DFT results

1. PtSeSO8 (space group Cm, no. 8), (010) biaxial strain, ε = +0.8%: rVV10 lowest optical phonon at the zone centre (negative if imaginary) 78.41 cm⁻¹
2. Na3LiTe2 (space group P-4m2): MACE-MPA-0 (machine-learned potential) lowest optical phonon at the zone centre (negative if imaginary) 62.35 cm⁻¹
3. TaZr3Ti2N6 (space group P-3m1): GGA-PBEsol lowest optical phonon at the zone centre (negative if imaginary) 89.95 cm⁻¹
4. TiTeH2 (space group R-3m, no. 166): r2SCAN+rVV10 lowest optical phonon at the zone centre (negative if imaginary) 49.57 cm⁻¹
5. AlGaInAs3 (space group Pmm2, no. 25): GGA-PBEsol lowest optical phonon at the zone centre (negative if imaginary) 44.47 cm⁻¹, mean lattice thermal conductivity at 300 K 15.56 W/(m K), mean lattice thermal conductivity at 300 K with a single isotope of each element 15.62 W/(m K)
6. Ga2AlZn3Y6 (space group Immm, no. 71), uniaxial strain ε = +1.2% along [001]: PET-OMat-S (machine-learned potential) lowest optical phonon at the zone centre (negative if imaginary) 58.07 cm⁻¹
7. ordered Cd0.6Hg0.4Se (space group I-4m2, no. 119), uniaxial strain ε = -2% along [100]: Stillinger-Weber (force field) lowest optical phonon at the zone centre (negative if imaginary) 43.18 cm⁻¹
8. TiTa2Mg (space group P4/mmm, no. 123): HSE06 lowest optical phonon at the zone centre (negative if imaginary) 68.24 cm⁻¹
9. Tl4IrO4 (space group C2/m): MACE-MPA-0 (machine-learned potential) (remark: doubtful: it relaxed to a cell whose proportions differ from the given one's by over 8%) lowest optical phonon at the zone centre (negative if imaginary) 29.43 cm⁻¹
10. Al2Ga3AsSb4 (space group Imm2, no. 44), uniaxial strain ε = -1.5% along [010]: GGA-PBEsol lowest optical phonon at the zone centre (negative if imaginary) 43.66 cm⁻¹
11. TiCu2S3 (space group C2/m, no. 12): r²SCAN lowest optical phonon at the zone centre (negative if imaginary) 38.48 cm⁻¹, mean lattice thermal conductivity at 300 K 1.182 W/(m K), mean lattice thermal conductivity at 300 K with a single isotope of each element 1.187 W/(m K)
12. antiperovskite SnCa3O, under biaxial strain of +2.25% in the (110) plane, other dimensions fixed: GGA-PBEsol lowest optical phonon at the zone centre (negative if imaginary) 97.50 cm⁻¹